Computed values

1. Sr3Pd2Zn4 (C2/m, No. 12): r²SCAN spectral reflectance R(λ) at 450 nm 55 %, spectral reflectance R(λ) at 550 nm 62 %, spectral reflectance R(λ) at 633 nm 61 %, spectral reflectance R(λ) at 650 nm 61 %